Simulation summary

Task: estimate the r2SCAN result for Y2Pd4Ga3Sn (P-4m2).
Answer: real part of the relative permittivity at 633 nm -7.4 and ε_2 at 633 nm 13

Q: What does HSE06 with spin–orbit coupling give for electrons in Cs2PtI6 (Fm-3m)?
A: The Seebeck coefficient α for a doping density of 1e+18/cm³ at 600 K is -552 μV K⁻¹, the Seebeck coefficient α for a doping density of 1e+19/cm³ at 600 K is -355 μV K⁻¹, the Seebeck coefficient α for a doping density of 1e+20/cm³ at 600 K is -171 μV K⁻¹ and the Seebeck coefficient α for a doping density of 1e+21/cm³ at 600 K is -44 μV K⁻¹.